NbTa2Se2Te4 [Cm] | PBE+D3(BJ) | cell volume V (Z = 2) 423.2 Å³
Ga8P5N3 [I4/mmm] | PBE | cell volume V 467.4 Å³ | number of formula units Z 2
Ag6Al [R-3] | EAM (force field) | cell volume V (hexagonal axes) 355.9 Å³ | number of formula units Z 3
Ga3Cu6SrBa2 [C2/m] | PBEsol | cell volume V (Z = 2) 510.3 Å³ | volume per atom 21.26 Å³
Y3ZnN [Pmmm] | LDA | cell volume V 100.7 Å³ | number of atoms in the cell 5
Li2O [P4/nmm] | r2SCAN | cell volume V 95.64 Å³ | number of formula units Z 4
NpNdO4 [R-3m] | r2SCAN | cell volume V (hexagonal axes) 242.6 Å³ | number of formula units Z 3
infinite-layer YNiO2 [P4/mmm] | HSE06 (remark: doubtful) | cell volume V 46.34 Å³ | number of formula units Z 1 | volume per atom 11.58 Å³
BiTlS2 [R-3m] | HSE06 | cell volume V (hexagonal axes, 12 atoms) 327.5 Å³ | volume per atom 27.29 Å³
InBaCsP2 [P-4m2] | PBEsol | cell volume V 203.0 Å³ | number of formula units Z 1
Al5AgIrY [C2/m] | r2SCAN | cell volume V (Z = 4) 580.9 Å³
CrHfCN [P3m1] | PBEsol (remark: not the ground state) | cell volume V 42.29 Å³ | number of formula units Z 1
PbAg2BaSSe3 [Cm] | MACE-MPA-0 (machine-learned potential) | cell volume V 453.6 Å³ | number of atoms in the cell 16
Al3AuLa [I4mm] | r2SCAN | cell volume V (10 atoms) 208.4 Å³ | volume per atom 20.84 Å³
Cu2CdB2O6 [I-42m] | r2SCAN+U | cell volume V 491.0 Å³ | number of atoms in the cell 44
NbGaO4 [P2/c] | r2SCAN | cell volume V 127.2 Å³ | number of formula units Z 2